{"formula": "In2CuTiS4", "sg": "#38", "xc": "DFT-PBEsol", "density of states within about 0.2 eV of the Fermi level [states/eV per atom]": 0.557}